Calculated properties

TaRh2Zn (space group I4/mmm, tetragonal) by r²SCAN → computed band gap 0.0 eV